DFT results

According to r²SCAN+U, PbFe$_2$(SeO$_3$)$_4$ [P1, triclinic] has a M$_{tot}$ of 0.00 μB per formula unit. According to HSE06, ZnGaZrN$_3$ [P6$_3$mc, hexagonal] has a M$_{tot}$ of 0.00 μB per formula unit. According to OFR2, FeCo$_3$Zn$_4$ [P4/mmm, tetragonal] (remark: another spin order may be lower) has a M$_{tot}$ of 5.99 μB per formula unit. At the r2SCAN level, Ca$_3$LaHf$_4$O$_{12}$ [Pm, monoclinic] shows a M$_{tot}$ of 0.00 μB per formula unit. At the r2SCAN level, CrNi$_6$Sb [P4/mmm, tetragonal] shows a M$_{tot}$ of 2.91 μB per formula unit. According to PBE, LiB2O3F [P21] has a M$_{tot}$ of 0.00 μB per formula unit. According to PBEsol, VAg$_3$ [Pm-3m, cubic] (remark: another spin order may be lower) has a M$_{tot}$ of 3.45 μB per formula unit. According to PBE, TiAuAg$_2$ [P4/mmm, tetragonal] (remark: another spin order may be lower) has a M$_{tot}$ of 1.12 μB per formula unit. According to r²SCAN+rVV10, BiSbS4 [C2/m] has a M$_{tot}$ of 0.00 μB per formula unit. According to AM05, NaOsF6 [R-3] (remark: other calculations of this phase find no net moment) has a M$_{tot}$ of 3.00 μB per formula unit. According to HSE06+D3, Zn$_5$Te$_4$Se [P3m1, trigonal] has a M$_{tot}$ of 0.00 μB per formula unit. According to r2SCAN, Tl$_3$AlF$_6$ [R-3, rhombohedral] has a M$_{tot}$ of 0.00 μB per formula unit. At the r2SCAN level, Re$_6$BeB$_2$ [I4/mcm, tetragonal] shows a M$_{tot}$ of 0.00 μB per formula unit. According to r2SCAN, MgNbVB$_6$ [P-6m2, hexagonal] has a M$_{tot}$ of 0.00 μB per formula unit. According to PBEsol, α-Sr$_2$VO$_4$ [I4/mmm, tetragonal] (remark: other calculations of this phase find no net moment) has a M$_{tot}$ of 0.82 μB per formula unit. According to r²SCAN+rVV10, C3H4SeS [P-1] has a M$_{tot}$ of 0.00 μB per formula unit. According to r2SCAN, BaSr$_2$Co$_2$O$_6$ [I4/mmm, tetragonal] has a M$_{tot}$ of 0.00 μB per formula unit. At the r2SCAN level, Cs$_4$SiTe$_4$ [P-43m, cubic] shows a M$_{tot}$ of 0.00 μB per formula unit. According to r²SCAN+rVV10, Mg$_2$Cd$_3$S$_5$ [I-4m2, tetragonal] has a M$_{tot}$ of 0.00 μB per formula unit. According to r2SCAN, Y$_2$MnAlC [P4/mmm, tetragonal] has a M$_{tot}$ of 0.00 μB per formula unit. At the r2SCAN level, Na$_2$EuO$_3$ [Cmmm, orthorhombic] shows a M$_{tot}$ of 5.00 μB per formula unit. According to r²SCAN+rVV10, CuCoCr$_2$Te$_6$ [P3m1, trigonal] (remark: the magnetic order is undecided) has a M$_{tot}$ of 5.49 μB per formula unit. At the r2SCAN level, MnCuGa [P6$_3$/mmc, hexagonal] shows a M$_{tot}$ of 0.00 μB per formula unit. According to LDA, TiPSe3 [R-3] has a M$_{tot}$ of 0.01 μB per formula unit.